Computed values

compound  space group  method  result
LiBiO2  I41/amd  DFT (PBEsol)  unit-cell volume (Z = 4) 212.2 Å³
MgZnPtO4  P4122  r2SCAN meta-GGA  unit-cell volume 307.2 Å³; number of formula units Z 4
Zn3Se2Te  P3m1  r2SCAN-L  unit-cell volume (12 atoms) 298.6 Å³
LiCu3Zn2  P-3m1  r2SCAN meta-GGA  unit-cell volume 73.32 Å³; number of atoms in the cell 6
LuAuO  P4/nmm  DFT (PBEsol)  unit-cell volume (6 atoms) 98.82 Å³
ordered GaP0.5As0.5  C2/m  PET-OMat-S (machine-learned potential)  unit-cell volume 362.6 Å³; number of atoms in the cell 16
HfZr2Rh3  Immm  r2SCAN+rVV10  unit-cell volume (12 atoms) 212.4 Å³; volume per atom 17.70 Å³
V2Co3Cu  Amm2  PET-OMat-S (machine-learned potential)  unit-cell volume (12 atoms) 139.9 Å³
TiPtZn  P4/nmm  r2SCAN meta-GGA  unit-cell volume 93.96 Å³; number of atoms in the cell 6; volume per atom 15.66 Å³
BeZnCd4S6  Cm  r2SCAN meta-GGA  unit-cell volume 530.6 Å³; number of atoms in the cell 24; volume per atom 22.11 Å³
InAl2NP2  Imm2  SevenNet-0 (machine-learned potential)  unit-cell volume 224.8 Å³; number of formula units Z 2
Ca4MgTe5  Immm  PET-OMat-S (machine-learned potential)  unit-cell volume (Z = 2) 631.4 Å³